Computed values

PdSi2Ti2 in C2/m, #12
functional: DFT-r2SCAN
electrons per atom (filled shells, Ti 3d): 2.9
band centre from the Fermi level (filled shells, Ti 3d): -1.76 eV
electrons per atom (filled shells, Pd 4d): 9.2
band centre from the Fermi level (filled shells, Pd 4d): -4.55 eV
electrons per atom (filled shells, Si 3p): 3.1
band centre from the Fermi level (filled shells, Si 3p): -3.78 eV